Computed values

[DFT-r2SCAN] PbB2HfS6 [R-3, no. 148]: unit cell volume (hexagonal axes, 30 atoms) = 658.9 Å³
[DFT-PBE] ZrPtSi [F-43m, no. 216]: unit cell volume = 230.4 Å³, number of atoms in the cell = 12
[DFT-HSE06] La3Cd4 [Immm, no. 71]: unit-cell volume = 410.1 Å³, number of formula units Z = 2
[DFT-r2SCAN] tetragonal Heusler Rh2MnSb: conventional cell volume = 122.3 Å³, number of formula units Z = 2
[GFN1-xTB (tight binding)] GaB3N2As2 [Cm, no. 8]: cell volume = 207.5 Å³, number of formula units Z = 2
[DFT-r2SCAN] Cr2CoIr [Pmm2, no. 25]: unit-cell volume (Z = 1) = 51.36 Å³, volume per atom = 12.84 Å³
[DFT-r2SCAN] HfMoCN [P3m1, no. 156]: unit-cell volume = 44.64 Å³, number of formula units Z = 1, volume per atom = 11.16 Å³
[r2SCAN+rVV10] MnInO3 [Pnma]: unit cell volume = 213.0 Å³, number of formula units Z = 4
[DFT-r2SCAN] Mn2Mo [Fmmm, no. 69] (remark: doubtful): cell volume (12 atoms) = 173.9 Å³
[DFT-r2SCAN] ordered MgSnP0.5As1.5 [Pm, no. 6]: conventional cell volume (16 atoms) = 431.4 Å³
[DFT-PBE] cristobalite-type boron orthophosphate: conventional cell volume (12 atoms) = 132.3 Å³
[MACE-MPA-0 (machine-learned potential)] ordered Cd0.5Zn0.5S [P3m1, no. 156]: conventional cell volume = 278.2 Å³, number of atoms in the cell = 12, volume per atom = 23.18 Å³
[DFT-PBEsol] HfTi2MoO8 [Cmmm, no. 65]: unit cell volume (24 atoms) = 265.3 Å³
[MACE-MPA-0 (machine-learned potential)] Cs2SrMnI5Br [I4mm, no. 107]: unit cell volume (20 atoms) = 900.2 Å³
[DFT-r2SCAN] Re3PtS4Te4 [R3m, no. 160]: volume of the unit cell (hexagonal axes, Z = 3) = 842.4 Å³, volume per atom = 23.40 Å³
[DFT-r2SCAN] Ti19Si8 [Cmmm, no. 65]: unit-cell volume = 850.5 Å³, number of formula units Z = 2, volume per atom = 15.75 Å³
[DFT-PBEsol] CaYCuSi [F-43m, no. 216]: unit-cell volume = 333.4 Å³, number of atoms in the cell = 16
[DFT-PBEsol] AgAlSnS4 [I-4]: cell volume (Z = 2) = 324.7 Å³, volume per atom = 23.19 Å³
[DFT-r2SCAN] Sc3Ag2Al [P4/mmm, no. 123]: volume of the unit cell (Z = 1) = 118.5 Å³
[PET-OMat-S (machine-learned potential)] TiSi3O8 [C2/m, no. 12]: volume of the unit cell (24 atoms) = 208.2 Å³
[DFT-r2SCAN] CaIn7 [Fm-3m, no. 225]: volume of the conventional unit cell = 837.1 Å³, number of atoms in the cell = 32, volume per atom = 26.16 Å³
[DFT-PBEsol] WC-type molybdenum monophosphide: unit cell volume (2 atoms) = 28.33 Å³, volume per atom = 14.16 Å³
[DFT-r2SCAN] Sc3P2S [P-3m1]: unit cell volume (Z = 1) = 111.2 Å³
[SevenNet-0 (machine-learned potential)] SrNi2P2 [I4/mmm, no. 139]: unit-cell volume = 167.4 Å³, number of formula units Z = 2
[r2SCAN+rVV10] Gd2NBr2 [P-3m1, no. 164]: unit-cell volume (5 atoms) = 115.2 Å³
[PBE+D3(BJ)] Zr2S2SeTe [Pm]: conventional cell volume = 291.4 Å³, number of formula units Z = 2
[DFT-r2SCAN] LiSi2BO6 [C2, no. 5]: volume of the conventional unit cell (Z = 4) = 429.6 Å³
[DFT-PBEsol] GdAgO2 [R-3m]: volume of the unit cell (hexagonal axes, 12 atoms) = 201.9 Å³, volume per atom = 16.82 Å³
[DFT-PBEsol] L10 NiCu [P4/mmm, no. 123]: unit-cell volume = 21.55 Å³, number of formula units Z = 1
[DFT-r2SCAN] lanthanum disulphide (LaS2) [C2/m, no. 12]: unit cell volume (Z = 4) = 313.1 Å³
[HSE12s] HfCuGaAl [Pmmm, no. 47]: volume of the conventional unit cell = 64.37 Å³, number of atoms in the cell = 4
[MS-B86bl] Zr2Mo2CN3 [Cmmm, no. 65]: unit cell volume = 181.3 Å³, number of atoms in the cell = 16, volume per atom = 11.33 Å³